Simulation summary

monoclinic MgFe3(P2O7)2 in P21/c / r2SCAN+U / fully spin-polarised energy range at the top of the valence band: 0.80 eV / energy separation between the spin-up and spin-down conduction band minima: 0.47 eV
Fr2AmB2O7 in C2/c / r2SCAN / fully spin-polarised energy range at the top of the valence band: 0.27 eV / energy separation between the spin-up and spin-down conduction band minima: 1.12 eV
orthorhombic Gd3BiO4Cl4 in Amm2 / r2SCAN / fully spin-polarised energy range at the top of the valence band: 0.09 eV / energy separation between the spin-up and spin-down conduction band minima: 0.24 eV
TlCeP2S7 in P21/c / r2SCAN+rVV10 / fully spin-polarised energy range at the top of the valence band: 1.30 eV / energy separation between the spin-up and spin-down conduction band minima: 0.46 eV
tetragonal Li2SrCoO4 in I-42m / r2SCAN+U / fully spin-polarised energy range at the top of the valence band: 0.13 eV / energy separation between the spin-up and spin-down conduction band minima: 3.36 eV
rhombohedral MnIn5Br8 in R3m / r2SCAN+U+rVV10 / fully spin-polarised energy range at the top of the valence band: 0.19 eV / energy separation between the spin-up and spin-down conduction band minima: 1.91 eV
FeTaO4 in Cmm2 / r2SCAN+U / fully spin-polarised energy range at the top of the valence band: 0.05 eV / energy separation between the spin-up and spin-down conduction band minima: 0.29 eV
triclinic C32H28CuN4O8 in P-1 / r2SCAN+rVV10 / fully spin-polarised energy range at the top of the valence band: 0.10 eV / energy separation between the spin-up and spin-down conduction band minima: 0.02 eV